DFT results

| Formula | Symmetry | Method | Result |
|---|---|---|---|
| double perovskite LiLa2SbO6 | - | r2SCANh | cell volume (20 atoms) 255.6 Å³ |
| HfRuSb | F-43m | HSEsol | cell volume V 240.7 Å³; number of atoms in the cell 12 |
| tetragonal strontium europium copper oxide (SrEuCuO4) | I4mm, No. 107 | LDA | unit-cell volume 167.1 Å³; number of formula units Z 2; volume per atom 11.94 Å³ |
| triclinic Pd2Si5GeP4 | P1, No. 1 | HISS | conventional cell volume 204.8 Å³; number of formula units Z 1 |
| rhombohedral protactinium tantalum manganese hydride (PaTaMn2H6) | R-3m, No. 166 | r2SCAN | cell volume (hexagonal axes) 252.3 Å³; number of formula units Z 3; volume per atom 8.410 Å³ |
| MAX-phase V2GaC | - | PBEsol | unit cell volume 92.72 Å³; number of atoms in the cell 8 |
| hexagonal Nb4SeS3 | P-6m2, No. 187 | r2SCAN | conventional cell volume 129.3 Å³; number of formula units Z 1 |
| monoclinic Au-Ag-In compound Au5Ag2In3 | C2/c, No. 15 | MACE-MPA-0 (machine-learned potential) | volume of the unit cell 808.4 Å³; number of atoms in the cell 40 |
| tetragonal magnesium cadmium selenide (MgCdSe2) | P-4m2, No. 115 | r2SCAN | unit cell volume 220.3 Å³; number of formula units Z 2 |
| monoclinic Ti2SnS4Te2 | Cm, No. 8 | optB88-vdW | cell volume V 445.1 Å³; number of atoms in the cell 18 |
| monoclinic Rb2TeO3 | C2/m, No. 12 | PBEsol | cell volume V (24 atoms) 554.7 Å³ |
| monoclinic GaAl3As2PSb | Pm, No. 6 | r2SCAN | cell volume V (8 atoms) 190.4 Å³ |
| hexagonal magnesium mercury selenide (MgHgSe2) | P63mc, No. 186 | PET-MAD-S 1.6 (machine-learned potential) | unit cell volume 224.3 Å³; number of formula units Z 2 |
| cubic palladium thorium sulfide (Pd3ThS4) | Pm-3n, No. 223 | r2SCAN | unit-cell volume 304.8 Å³; number of formula units Z 2; volume per atom 19.05 Å³ |
| orthorhombic Sc-Pt-Sn compound Sc5Pt6Sn | Immm, No. 71 | r2SCAN | unit-cell volume 427.0 Å³; number of atoms in the cell 24 |
| monoclinic gallium indium oxide (Ga3InO6) | Cm, No. 8 | GFN1-xTB (tight binding) | cell volume V 237.1 Å³; number of atoms in the cell 20 |